DFT results

We ran r2SCAN with HSE06 band edges on the point defect V$_\text{Cu}$ in stannite Cu$_2$BeSnS$_4$ (at the chemical potential limit most favorable to the defect) and found that its midgap formation energy is 0.48 eV.
When CaSn$_2$ (Cmmm) is calculated with r2SCAN, the spectral extent of optical hyperbolicity is 0.00 eV and the ⟨ε$_2$^inter⟩ (800–2500 nm) is 59.
We ran HSE06 on Cu$_3$Se$_2$Cl$_2$ (P2/m) and found that its computed energy band gap is 0.00 eV.
When In$_7$GaSe$_8$ (R3m) is calculated with rev-vdW-DF2, the computed lowest direct bandgap is 0.361 eV.
We ran r2SCAN on VNi15Sn4 (P4/mmm) and found that its ρλ product along the least favorable axis is 81.3 ×10⁻¹⁶ Ω m².
We ran r2SCAN on Ba7Zr(BO3)6 (R-3) (at 300 K) and found that its frequency below which phonons contribute 50% of κ$_L$ in 100 nm grains is 39 1/cm and its frequency below which phonons contribute 90% of κ$_L$ in 100 nm grains is 196 1/cm.
We ran r2SCAN+rVV10 on C$_{12}$H$_{20}$S$_6$ (I4$_1$/a) and found that its electron effective mass in the ab plane is 3.2 m_0 and its effective mass of electrons along the crystallographic c axis is 13 m_0.
When Co$_2$ZrGe$_4$O$_{12}$ (P4/nbm) is calculated with r2SCAN+U, the valence-band hole effective mass within the ab plane is 2.8 m_0 and the hole effective mass along c is 3.2 m_0.